1. SrRh₂Ir₃ intermetallic in P6/mmm, no. 191: r²SCAN bulk modulus B0 202 GPa
2. ScAg₂Zn₆ intermetallic in Immm, no. 71: r²SCAN R(450 nm) 63 %, R(550 nm) 66 %, R(633 nm) 66 %, R(650 nm) 66 %
3. lead sulfide (PbS) in Cmcm, no. 63, point defect Cᵢ: the study of a defect (r²SCAN+rVV10, against HSE06's band edges) defect formation enthalpy at mid-gap EF under the growth conditions most favourable to the defect 3.69 eV, midgap interstitial formation energy E_form relative to the elemental phase 3.69 eV
4. HfSiO₄–TiZr interface: r²SCAN (remark: a learned potential made the glass; this method failed a lab check: effective work function on HfO₂) WF_eff 3.966 eV
5. Ni₃Pt₄Zn intermetallic in I4/mmm, no. 139, (116) surface: r²SCAN γ_surf 1.90 J/m2
6. ordered GeTe₀.₂₅Se₀.₇₅ in R3m, no. 160: r²SCAN+rVV10 mean phonon frequency ⟨ω⟩ for Ge atoms 119 cm^-1, mean phonon frequency ⟨ω⟩ for Te atoms 102 cm^-1, mean phonon frequency ⟨ω⟩ for Se atoms 117 cm^-1
7. AgSbSO₂F₆ in P2₁/c, no. 14: r²SCAN electric field gradient (EFG) Vzz at silver nuclei 1.77 ×10²¹ V/m², electric field gradient asymmetry η at the silver nucleus 0.49, electric field gradient (EFG) Vzz at antimony nuclei -0.83 ×10²¹ V/m², electric field gradient asymmetry η at the antimony nucleus 0.28, magnitude of the Sb quadrupole coupling constant 10.8 MHz, highest Sb NQR frequency 3.21 MHz
8. MgSeO₃ in Pnma, no. 62: r²SCAN electric field gradient (EFG) Vzz at magnesium nuclei -0.93 ×10²¹ V/m², electric field gradient asymmetry η at the magnesium nucleus 0.66, magnitude of the Mg quadrupole coupling constant 4.47 MHz, highest Mg NQR frequency 1.25 MHz, electric field gradient (EFG) Vzz at selenium nuclei -37.2 ×10²¹ V/m², electric field gradient asymmetry η at the selenium nucleus 0.10
9. rubidium indium iodide (RbInI₃) in P-1, no. 2: HSE06 computed Eg^dir 2.94 eV, computed band gap including spin-orbit coupling 2.81 eV, computed lowest direct bandgap including spin-orbit interaction 2.81 eV
10. barium strontium tin oxide (Ba₂SrSn₂O₇) in I4/mmm, no. 139, at p = 10 GPa: HSE06 (remark: doubtful) orientationally averaged effective hole mass (harmonic average) 2.081 m_0
11. SeS in P1, (10-1) surface, ending in half a plane of S over S and Se and, on the other side, ending in half a plane of S over Se: r²SCAN+rVV10 mean specific surface energy 0.22 J/m2, mean direction-averaged surface stress (tensile positive) 0.3 N/m
12. SrCu₄Sn intermetallic in F-43m, no. 216: r²SCAN shifted to the HSE06 gap refractive index n (λ → ∞) 5.59, optical permittivity ε_opt 31.3, optical constant n at 589 nm 4.61, photon energy hν at the 1 per micron onset of direct absorption 1.09 eV, computed E_onset − Eg 0.71 eV, photon energy hν at the 10 per micron onset of direct absorption 1.17 eV
13. ordered SrNiRuSi₁.₅Ge₀.₅ in C2, no. 5, -0.75% isotropic strain within the (001) plane: HSE12s+SOC V/N 17.3 Å3/atom
14. K2SrCdP2 in Pmc21: r²SCAN+rVV10 effective mass of electrons 0.19 m_0
15. Ba₂Ca₂BiSbSe in I4mm, no. 107: r²SCAN+rVV10 energy offset between the first and second valence bands 0.00 eV
16. Ca47MnSn16O16 in I4/mmm: r²SCAN (remark: the magnetic order is undecided) net magnetization 0.06 μB/atom
17. Hf4TlInC2 in P-6m2: r²SCAN Re(ε) at 633 nm 3.7, imaginary dielectric function ε2(633 nm) 19
18. Cu₂PtGa intermetallic in P4/mmm, no. 123: r²SCAN R(450 nm) 52 %, R(550 nm) 54 %, R(633 nm) 60 %, R(650 nm) 61 %
19. SrFe₃O(PO₄)₃ in P2₁/m, no. 11: HSE06 optical permittivity ε_opt 3.35, n 1.83, refractive index anisotropy (Δn) 0.048, sub-gap reflectivity R 0.086, optical polarizability 25.9 Å³ per formula unit
20. Ir2CuInB in P4/mmm: r²SCAN Ir 5d PDOS per atom integrated over occupied states 8.0, Ir 5d-band center vs. EF (occupied states) -3.31 eV, Cu 3d PDOS per atom integrated over occupied states 9.7, Cu 3d-band center vs. EF (occupied states) -3.45 eV, In 5s PDOS per atom integrated over occupied states 1.1, In 5s-band center vs. EF (occupied states) -7.21 eV
21. SrMg₂Cu intermetallic in Cmcm, no. 63: r²SCAN bulk modulus B0 33 GPa
22. LuBiRu₂O₇ in Fd-3m, no. 227, chemically disordered alloy: HSE06 computed bandgap 1.20 eV
23. lithium strontium zirconium chloride (Li₂SrZrCl₈) in P-1, no. 2: r²SCAN+rVV10 energy above the convex hull 63 meV per atom, cohesion energy 4.10 eV per atom, ρ_calc 2.54 g cm⁻³
24. MgCdSeS in Pmm2, -1.5% biaxial strain in the (001) plane: HSE03 lowest zone-centre optic mode frequency (negative when imaginary) 33.53 cm^-1
25. NbAu intermetallic in Cmme, no. 67, (100) surface, thickness t = 5.4 Å: HSEsol+SOC computed bandgap 0.00 eV
26. CsNa2Bi in R-3m: PBEsol V/N 39.1 Å3/atom
27. strontium scandium indium telluride (Sr₂ScInTe₅) in Cmc2₁, no. 36: r²SCAN+rVV10 hole mass parallel to the c-axis 0.67 m_0, hole mass along the a-axis 0.85 m_0, hole effective mass along the b axis 1.1 m_0
28. WMoSe4 in P-6m2: HSE06 with spin–orbit coupling 600 K thermoelectric power (TEP) without doping -75 uV/K, 900 K thermoelectric power (TEP) without doping -33 uV/K
29. CsZn2HP2O8 in Cmce, holes: HSE06 with spin–orbit coupling (remark: The holes are so heavy that they may hop rather than move in bands, which the calculation assumes) Seebeck coefficient α for a doping density of 1e+18/cm³ at 600 K 808 uV/K, Seebeck coefficient α for a doping density of 1e+19/cm³ at 600 K 610 uV/K, Seebeck coefficient α for a doping density of 1e+20/cm³ at 600 K 412 uV/K, Seebeck coefficient α for a doping density of 1e+21/cm³ at 600 K 213 uV/K
30. Zn₃IO₅F₃ in Cmmm, no. 65: DD-r²SCANH with spin-orbit coupling computed bandgap 3.92 eV
31. HfNb₃(PO₄)₆ in R3, no. 146: r²SCAN spin-orbit-corrected cohesive energy E_coh 6.05 eV per atom
32. Bi₂Ge₃O₉ in P6₃/m, no. 176: vdW-DF2 computed bandgap 2.70 eV